Calculated properties

We ran r2SCAN meta-GGA on Si16.5P7.3B5.6Zr3.6O66.9 glass (remark: a learned potential made the glass) and found that its ε_s is 4.995.

When the (11-1) surface of yttrium pentaphosphate [C2/c] (O-terminated, with half a layer of O, 2 O and PO beneath) is calculated with r2SCAN meta-GGA, the outward displacement of the outermost O atoms relative to the slab centre is 0.10 Å.

We ran r2SCAN meta-GGA on KBiW2O8 [C2/c] and found that its density-of-states mass of conduction electrons is 3.5 mₑ, its electron effective density of states (Nc) at 300 K is 1.7e+20 per cm³, its ΔE to next CB is 0.19 eV, its m_h is 1.2 mₑ, its density-of-states mass m_d* for holes is 2.1 mₑ and its effective density of states for holes at T = 300 K is 7.7e+19 per cm³.

When the (101) surface of OsBeSi [Fdd2] is calculated with r2SCAN meta-GGA (remark: may be polar), the E_surf is 2.78 J/m2.

When BGGS [C2/c] is calculated with r2SCAN+rVV10, the distance between the nearest germanium and sulfur atoms is 2.22 Å, the distance between the nearest gallium and sulfur atoms is 2.24 Å and the distance between the nearest barium and sulfur atoms is 3.18 Å.

We ran HSE06 hybrid DFT on Si vacancy in Zn2Si2As3P [C2] and found that its charge-state transition level (2+/+) referenced to the VBM is 0.24 eV, its charge-state transition level (2+/+) under the CBM is 1.55 eV, its charge-state transition level (+/0) referenced to the VBM is 0.46 eV, its charge-state transition level (+/0) under the CBM is 1.33 eV, its charge-state transition level (0/3-) referenced to the VBM is 1.36 eV and its charge-state transition level (0/3-) under the CBM is 0.43 eV.

When TlGeI3 [Pnma] is calculated with r2SCAN+rVV10, the phonon cut-off frequency ν_max is 171 cm-1, the highest Γ-point LO phonon wavenumber is 171 cm-1, the phonon band centre is 68 cm-1, the Debye characteristic temperature from the first moment of the phonon spectrum is 130 K, the largest phonon band gap is 0 cm-1 and the vibrational zero-point energy is 12.6 meV/atom.

When barium digermanate [Cmce] is calculated with r2SCAN meta-GGA, the G is 62.8 GPa, the tensile modulus is 159 GPa, the Poisson's ratio is 0.27, the ρ is 6.13 g/cm^3, the bulk modulus (K) is 106 GPa and the universal elastic anisotropy index is 1.0.